| Crystal | Symmetry | Case | Theory | Remark | Result |
|---|---|---|---|---|---|
| Ba$_2$NiWO$_6$ | Fm$\bar{3}$m, no. 225 | - | r2SCAN+U+rVV10 | - | modulus of rigidity 81 GPa; modulus of elasticity 206 GPa |
| Ti$_3$Cu$_4$Ge$_4$ | Immm, no. 71 | - | DFT-r2SCAN | - | Curie temperature (Tc) 115 K; molecular-field ordering temperature 143 K; Curie-Weiss temperature θ$_{CW}$ 143 K; magnon bandwidth 259 meV |
| pyrite-type ZnO$_2$ | - | +2% biaxial strain in the (001) plane | AM05 | - | mean atomic volume 9.9 Å³/atom |
| Ba$_5$AuP | P2$_1$/m, no. 11 | - | r2SCAN+rVV10 | - | elastic constant C$_{46}$ -1.3 GPa |
| Hf2AsN | P63/mmc | - | DFT-r2SCAN | - | mean atoms-in-molecules (AIM) basin volume for Hf 12.7 Å^3; mean atoms-in-molecules (AIM) basin volume for As 22.6 Å^3; mean atoms-in-molecules (AIM) basin volume for N 12.9 Å^3 |
| Sn(PF$_6$)F | P1, no. 1 | - | r2SCAN and r2SCAN+rVV10 | signs depend on the cell's orientation | 21 component of the linear electro-optic tensor r -0.29 pm/V; 12 component of the linear electro-optic tensor r -0.22 pm/V; 61 component of the linear electro-optic tensor r -0.22 pm/V; 32 component of the linear electro-optic tensor r 0.20 pm/V; 43 component of the linear electro-optic tensor r -0.17 pm/V; 52 component of the linear electro-optic tensor r 0.06 pm/V |
| SrPd | R$\bar{3}$m, no. 166 | - | DFT-PBEsol | doubtful | average v$_F$ 2.545 10⁵ m/s |
| a-SiO$_{1.71}$N$_{0.19}$ on In$_2$AsP | - | - | r2SCAN with hybrid band edges | a learned potential made the glass; this method failed its lab check | ΔE$_c$ (barrier for electrons) 4.874 eV; ΔE$_v$ (barrier for holes) 2.929 eV |